First-principles data

At the DFT (PBEsol) level, CaAgZnSi2 in #119 (+3% (001) biaxial strain) shows a lowest optical phonon frequency at Γ (imaginary shown as negative) of 68.85 cm⁻¹.

According to hybrid DFT (HSE06), HfMnAu4 in P4/mmm (at 8 GPa) has a lowest optical phonon frequency at Γ (imaginary shown as negative) of 68.49 cm⁻¹.

According to DFT (r2SCAN), ordered Ga0.5Al0.5N in #115 (at 7.5 GPa) has a lowest optical phonon frequency at Γ (imaginary shown as negative) of 179.4 cm⁻¹, a Tr(κ_L)/3 at 300 K of 136.0 W m-1 K-1, a κ_L (⊥ c, 300 K) of 158.2 W m-1 K-1, a κ_L,c(300 K) of 91.44 W m-1 K-1 and a mean κ_lat of the monoisotopic crystal at T = 300 K of 148.1 W m-1 K-1.

At the PET-MAD-S 1.6 (machine-learned potential) level, MgTiCuZn in #216 shows a lowest optical phonon frequency at Γ (imaginary shown as negative) of 111.0 cm⁻¹.